Calculations on Ta0.68Nb0.18Al0.14O2.36 glass with r²SCAN+rVV10 (remark: a learned potential made the glass) yield a density d of 6.60 g/cm³.
Calculations on YbMn2Sb2 in P-3m1 with r²SCAN+rVV10 yield an interband ε2 at 0.5 eV of 12, an interband ε2 at 0.75 eV of 8.9, an interband ε2 at 1 eV of 5.9, an interband ε2 at 1.25 eV of 5.2, an interband ε2 at 1.5 eV of 5.8 and an interband ε2 at 2 eV of 9.5.
With r2SCAN, we obtain for Pd2Cu2Ag3 in Cmmm an occupation n_4d per Pd atom of 9.5, a Pd 4d-band center vs. EF (occupied states) of -2.40 eV, an occupation n_3d per Cu atom of 9.8, a Cu 3d-band center vs. EF (occupied states) of -2.33 eV, an occupation n_4d per Ag atom of 9.9 and an Ag 4d-band center vs. EF (occupied states) of -4.72 eV.
With r2SCAN, we obtain for a random substitutional alloy of BaFeIrP2 in I4/mmm a mixing enthalpy of 7.7 meV per atom, a solid-solution interaction parameter W of 0.077 eV per shared site, a ρ_calc of 7.70 g/cm³ and a relative volume deviation from Vegard's law of -1.8 %.
With r²SCAN+rVV10, we obtain for BaAgBiTe3 in P21/m an electron effective mass of 0.29 m_0.
With optB88-vdW, we obtain for crednerite CuMnO2 a calculated Eg (direct) of 0.80 eV.
Calculations on the point defect H_i in cubic antiperovskite Ca3GeO in Pm-3m (at the allowed chemical potentials that minimize its formation energy) with r²SCAN with HSE06 band edges yield a formation energy for EF in the middle of the band gap of 1.28 eV.
Calculations on SrYAuTe3 in P21/m with r²SCAN+rVV10 yield an electron mass in a direction 7° away from the perpendicular to the b–c plane of 0.23 m_0, an electron effective mass along b of 0.32 m_0 and an electron effective mass me* at 7° from c of 1.4 m_0.
Calculations on CoPd4 in I4/m (treated as non-magnetic) with r2SCAN yield a density of states within about 0.4 eV of the Fermi energy of 1.888 states/eV per atom.
Calculations on Si (silicon) in C2/m with r2SCAN yield an electron Fröhlich parameter αe of 0.009, a polaronic binding energy of a conduction electron of 0.31 meV, a hole–LO-phonon Fröhlich coupling αh of 0.006, a binding energy of the hole polaron of 0.21 meV, a polaron mass for holes of 0.26 m_0 and an average ħω_LO of 33 meV.
With r²SCAN with HSE06 band edges, we obtain for the point defect V_Y in Y3BiO3 in C2/m (4i, frac. coords. 0.13 0 0.9, growth conditions minimizing the defect's E_form) (remark: further charges may be stable) a formation energy for EF in the middle of the band gap of 0.12 eV.
Calculations on AgSc2InTe4 in Cmcm with HSE06 yield a calculated bandgap energy of 0.2 eV.
With r2SCAN, we obtain for Fe2PtCu in Cmmm an occupation n_3d per Fe atom of 6.6, a Fe 3d-band center vs. EF (occupied states) of -3.11 eV, an occupation n_5d per Pt atom of 9.0, a Pt 5d-band center vs. EF (occupied states) of -4.17 eV, an occupation n_3d per Cu atom of 9.7 and a Cu 3d-band center vs. EF (occupied states) of -3.16 eV.
With r2SCAN, we obtain for Y2Sc in Cm a d ln μ/d ln V of the magnetic moment μ of 0.41 and a B of 44.2 GPa.
Calculations on the point defect Te_Sb in Y3Cu3Sb4 in I-43d (at the allowed chemical potentials that minimize its formation energy) with r²SCAN with HSE06 band edges yield a defect formation energy at the valence band maximum (q = +1) of 0.48 eV and a defect formation energy at the valence band maximum (q = 0) of 1.10 eV.
Calculations on Lu2WO6 in P212121 with r2SCAN yield an average ħω_LO of 70 meV.
Calculations on Ag3ZrF7 in Cm with r2SCAN yield a lowest zone-centre optic mode frequency (negative when imaginary) of 19.48 cm⁻¹, an average high-frequency dielectric constant of 2.948 and a n_avg (long-wavelength limit, mean over directions) of 1.717.
With r²SCAN+rVV10, we obtain for ordered Hg0.75Cd0.25S in I-42m a ρ_calc of 6.87 g/cm³, a signed distance to the hull of all other phases (positive above) of 35 meV per atom and an atomization energy per atom of 2.33 eV per atom.
Calculations on Ba13Sn8Si6As22 in I-42m with r²SCAN+rVV10 yield an E above hull of 0.0 meV per atom, an atomization energy per atom of 3.98 eV per atom, a ρ_calc of 5.29 g/cm³ and a formation energy E_f calculated with spin–orbit coupling (SOC) of -0.858 eV per atom.
With r²SCAN+rVV10, we obtain for the (1 0 1) face of AgCuZnSiTe4 in I-4 (top layer a half layer of Zn, then Te, from the bulk band edges) a conduction band minimum below the vacuum level of 4.5 eV.
With r²SCAN with HSE06 band edges, we obtain for the point defect O_i in YAG (YAG) (at the allowed chemical potentials that minimize its formation energy) a formation energy for EF in the middle of the band gap of 3.21 eV.
Calculations on Ba2CoInO5 in P21 with r²SCAN+U yield an E above hull of 95 meV per atom and a ρ_calc of 6.18 g/cm³.
With r2SCAN, we obtain for KAu4Sn6 in Fddd an occupation n_3p per K atom of 6.0, a K 3p-band center vs. EF (occupied states) of -14.79 eV, an occupation n_5d per Au atom of 9.6, an Au 5d-band center vs. EF (occupied states) of -5.11 eV, an occupation n_5s per Sn atom of 1.6 and a Sn 5s-band center vs. EF (occupied states) of -7.04 eV.
Calculations on the point defect Sb_i in Ba4TiSb4 in P42/nmc with HSE06 (remark: further charges may be stable) yield a transition level (3+/+) above Ev of 0.07 eV, a transition level (3+/+) below Ec of 1.01 eV, a donor level (+/0) above Ev of 0.57 eV, a donor ionization energy (+/0) of 0.52 eV, an acceptor ionization energy (0/-) of 0.89 eV and an acceptor level (0/-) below Ec of 0.19 eV.